Calculated properties

Compound & Symmetry & Functional & Result \\
\hline
wolfram & Im-3m & DFT-LDA & volume of the unit cell (2 atoms) 30.71 Å³ \\
Si$_{2}$CGe & P6$_{3}$mc & r2SCAN meta-GGA & volume of the unit cell (8 atoms) 121.8 Å³; volume per atom 15.23 Å³ \\
EuCo$_{5}$P$_{3}$ & Cmcm & r2SCAN meta-GGA & volume of the unit cell 461.5 Å³; number of atoms in the cell 36 \\
K$_{2}$B$_{2}$TeO$_{6}$ & R-3m & r2SCAN meta-GGA & volume of the unit cell (hexagonal axes, Z = 3) 440.2 Å³ \\
α′-FeCo & - & PET-OMat-S (machine-learned potential) & volume of the unit cell 22.96 Å³; number of formula units Z 1; volume per atom 11.48 Å³ \\
LaAg$_{5}$Al$_{7}$ & Imm2 & r2SCAN meta-GGA & volume of the unit cell 466.7 Å³; number of atoms in the cell 26 \\
rock-salt gallium monotelluride & Fm-3m & AM05 & volume of the unit cell 200.7 Å³; number of formula units Z 4 \\
W$_{2}$CoNiAl$_{4}$ & P4/mmm & r2SCAN meta-GGA & volume of the unit cell (8 atoms) 107.1 Å³ \\
In$_{4}$Al$_{2}$AsP$_{5}$ & P3m1 & HSE06 hybrid DFT & volume of the unit cell 291.2 Å³; number of atoms in the cell 12 \\
Ti$_{6}$TaNb$_{2}$ & Ibam & r2SCAN meta-GGA & volume of the unit cell (Z = 4) 637.2 Å³ \\
SrAuO$_{2}$ & C2/m & r2SCAN meta-GGA & volume of the unit cell (Z = 4) 253.0 Å³; volume per atom 15.81 Å³ \\
D0a TaNi$_{3}$ & - & HSE06 hybrid DFT & volume of the unit cell (Z = 2) 95.58 Å³; volume per atom 11.95 Å³ \\